ZrPdCu (space group I4mm) by PBEsol → unit cell volume 95.59 Å³, number of formula units Z 2, volume per atom 15.93 Å³
CoV₂F₉ (space group C2) by r²SCAN+U → unit cell volume (Z = 2) 344.6 Å³
LaGe (space group P2₁/m) by HISS → unit cell volume 107.5 Å³, number of atoms in the cell 4
BaSr₃O₄ (space group Pm3̄m) by rigid-ion Morse (force field) → unit cell volume (8 atoms) 144.4 Å³
MgB₂O₄ (space group I4̄) by r²SCAN → unit cell volume (Z = 2) 115.6 Å³
CdGePAs (space group Cc) by HSE06 → unit cell volume (16 atoms) 381.5 Å³
PdS (space group P6₃/mmc) by r²SCAN → unit cell volume 65.01 Å³, number of formula units Z 2
YRuRhSn (space group F-43m) by r²SCAN → unit cell volume (Z = 4) 284.3 Å³
Fe₂Pd (space group Fd3̄m) by r²SCAN → unit cell volume 312.7 Å³, number of formula units Z 8
TaNbBi2 (space group Pc) by PBEsol → unit cell volume 178.8 Å³, number of formula units Z 2
TlLu15Bi16O48 (space group R3) by r²SCANh → unit cell volume (hexagonal axes) 3682 Å³, number of atoms in the cell 240
LaAgTe2 (space group P212121) by MACE-MPA-0+D3(BJ) (machine-learned potential) → unit cell volume (Z = 4) 501.3 Å³, volume per atom 31.33 Å³
Rb3RhCl5F (space group Cm) by HSE06 → unit cell volume (Z = 2) 675.0 Å³, volume per atom 33.75 Å³
DyGdNi2B8 (space group I4/mmm) by PBE+U → unit cell volume 486.2 Å³, number of formula units Z 4
TaMoS₄ (space group Pmma) by rVV10 → unit cell volume (Z = 2) 232.0 Å³
FeSi-type RuSi by MACE-MPA-0 (machine-learned potential) → unit cell volume (8 atoms) 105.3 Å³